First-principles data

formula, space group, theory, Sommerfeld coefficient γ [mJ/(mol K²)]
cubic Mg3PbO, "Pm-3m, No. 221", PBEsol with the coupling to phonons, 1.59
MgRhBi, F-43m, PBEsol with the coupling to phonons, 6.84